When Ag2H6N2IBr in Pm is calculated with TM, the E_form is -0.36 eV/atom.

When ErFe2B2 in I4/mmm is calculated with r²SCAN (remark: metallic, and in good metals electrons carry most of the heat), the K/μ is 1.70, the speed of sound (longitudinal) is 5.89 km/s, the S-wave velocity V_S is 3.38 km/s, the average elastic wave velocity v_m is 3.76 km/s, the Debye temperature θ_D is 498 K and the minimum lattice thermal conductivity κ_min is 1.4 W/mK.